DFT results

Y3Au2Cd3 in P-62m by DFT (r2SCAN) -> perceptual lightness L* 79, CIELAB a* (+ red, − green) 8, b* (CIELAB color) 4, metric chroma C*ab 9
Cu-Au compound Cu4Au3 in Immm, #71 by DFT (r2SCAN) -> perceptual lightness L* 84, CIELAB a* (+ red, − green) 0.00, b* (CIELAB color) 9, metric chroma C*ab 9